{"formula": "TlLuTe2", "sg": "R-3m", "experimental value": "density 7.73 g/cm³ (α-NaFeO2 type, X-ray density)", "xc": "r2SCAN+rVV10", "ρ [g/cm^3]": 7.99, "ΔE vs. competing phases [meV per atom]": -50, "atomization energy per atom [eV/atom]": 4.14}